When TaNbP2 in R-3m is calculated with MACE-MPA-0 (machine-learned potential), the unit cell volume (hexagonal axes) is 180.4 Å³, the number of formula units Z is 3 and the volume per atom is 15.04 Å³. We ran r²SCAN on Al2MgGeO6 in P-1, no. 2 and found that its cell volume V is 180.8 Å³ and its number of atoms in the cell is 20. We ran r2SCAN+rVV10 on NiMgO3 in R-3, no. 148 and found that its volume of the conventional unit cell (hexagonal axes, Z = 6) is 276.0 Å³. When tetragonal PbTiO3 in P4mm is calculated with GGA-PBEsol, the volume of the conventional unit cell is 63.43 Å³, the number of formula units Z is 1 and the volume per atom is 12.69 Å³. When HfSi2O6 in C222, no. 21 is calculated with MACE-MPA-0 (machine-learned potential), the unit cell volume is 307.6 Å³, the number of atoms in the cell is 18 and the volume per atom is 17.09 Å³. We ran rev-vdW-DF2 on HfZrS6 in Pm and found that its conventional cell volume is 164.4 Å³ and its number of atoms in the cell is 8. We ran r2SCAN+rVV10 on PuK2Cl6 in C2/m, no. 12 and found that its volume of the conventional unit cell (18 atoms) is 525.4 Å³ and its volume per atom is 29.19 Å³. We ran TM on MgCaPO4F in C2/c, no. 15 and found that its cell volume is 361.8 Å³, its number of atoms in the cell is 32 and its volume per atom is 11.31 Å³.